- rhombohedral Cd4PbTe5 (R3m): HSE06 hybrid DFT (remark: without LO-TO splitting) highest-frequency Γ mode without LO–TO splitting 153 cm⁻¹
- orthorhombic PbSnSeS (Pmm2), (100) in-plane biaxial strain of +2%: r2SCAN meta-GGA (remark: without LO-TO splitting) highest-frequency Γ mode without LO–TO splitting 212 cm⁻¹
- trigonal Sn6Ge5Si5 (P3m1): PET-OMat-S+D3(BJ) (machine-learned potential) (remark: without LO-TO splitting) highest-frequency Γ mode without LO–TO splitting 426 cm⁻¹
- orthorhombic Ca3BrCl5 (Amm2): DFT (PBEsol) (remark: without LO-TO splitting) highest-frequency Γ mode without LO–TO splitting 232 cm⁻¹